Computed values

When an ordered CuIn₀.₅Al₀.₅SSe(100) slab [C2, monoclinic] (film 13.8 angstroms in thickness) is calculated with LDA (remark: doubtful: it includes the strain energy of another functional's geometry), the surface energy is 1.01 J/m². When the (01-11) surface of LiAg2Cl3 [P-3m1] is calculated with r²SCAN, the surface energy is 0.24 J/m². When an Y₂Mg₃(110) slab [P4/mmm, tetragonal] (film 5.3 angstroms in thickness) is calculated with HSE06 (remark: doubtful: it includes the strain energy of another functional's geometry), the surface energy is 0.90 J/m². When a Cu₃Sc₃Sb₄(110) slab [I4̄3d, cubic] is calculated with r²SCAN, the surface energy is 0.96 J/m². We ran r²SCAN on a Fe₂BaP₂(101) slab [I4/mmm, tetragonal] (top layer half a plane of Ba, then Fe) and found that its surface energy is 1.06 J/m². When a Pb₃Y(331) slab [Pm3̄m, cubic] is calculated with r²SCAN, the surface energy is 0.48 J/m². We ran LDA on the (100) surface of NbRhPtCu [I-4m2] (3.9 Å film) (remark: doubtful: it includes the strain energy of another functional's geometry) and found that its surface energy is 2.78 J/m². We ran r²SCAN on an Al₄W₁₁(110) slab [P4₂/mnm, tetragonal] and found that its surface energy is 3.08 J/m². We ran r²SCAN on an Al₆Cu₆Mg(010) slab [Immm, orthorhombic] and found that its surface energy is 1.29 J/m². We ran r²SCAN on an Al₅Ir₃Os₅Fe₂Ta₂ZrHf₂(101) slab [C2, monoclinic] (NM calculation) and found that its surface energy is 3.05 J/m². When a scheelite-type MoCaO₄(101) slab [I4₁/a, tetragonal] (top layer CaO, then O) is calculated with r²SCAN, the surface energy is 0.68 J/m². When the (114) surface of scheelite SrWO4 [I41/a] is calculated with r²SCAN, the surface energy is 0.66 J/m². We ran r²SCAN on a CuHf₂Si₄(171) slab [Cmcm, orthorhombic] and found that its surface energy is 1.79 J/m². When a Bi₈Sr₂₁Br₁₈(100) slab [Fm3̄m, cubic] is calculated with r²SCAN, the surface energy is 0.33 J/m². When a Ru₂Si(001) slab [Pnma, orthorhombic] (top layer Ru, then Si) is calculated with r²SCAN, the surface energy is 2.47 J/m². When an ordered Ge₀.₁₂₅Si₀.₈₇₅(112) slab [I4̄2m, tetragonal] is calculated with r2SCAN+rVV10 (remark: may be polar), the surface energy is 1.75 J/m². When a CuTaSi(210) slab [Pnma, orthorhombic] is calculated with r²SCAN, the surface energy is 2.02 J/m². We ran r2SCAN+rVV10 on an ordered Mg₀.₂₅Hg₀.₂₅Zn₀.₅Te(110) slab [I4̄2m, tetragonal] and found that its surface energy is 0.39 J/m². We ran r²SCAN on an Ir₆TaEr(112) slab [P4/mmm, tetragonal] and found that its surface energy is 2.48 J/m². When the (001) surface of Bi11AsF36 [C2] is calculated with r²SCAN, the surface energy is 0.33 J/m². We ran r²SCAN on the (111) surface of TaNi2Pt [I4/mmm] (no spin) and found that its surface energy is 2.50 J/m². When the (112) surface of Ti2Fe3Pt3 [Pmmm] is calculated with r²SCAN, the surface energy is 2.06 J/m². When a Ti₂La₂O₇(010) slab [Cmc2₁, orthorhombic] is calculated with r²SCAN, the surface energy is 0.67 J/m². When a Ca₂Cs₂TeO₆(001) slab [C2/m, monoclinic] is calculated with r²SCAN (remark: may be polar), the surface energy is 1.30 J/m².